Simulation summary

Calculations on Al2Nb3C (space group P4_132, No. 213) with r2SCAN yield an average frequency weighted by the Nb partial VDOS of 195 cm^-1, an average frequency weighted by the Al partial VDOS of 291 cm^-1 and an average frequency weighted by the C partial VDOS of 570 cm^-1.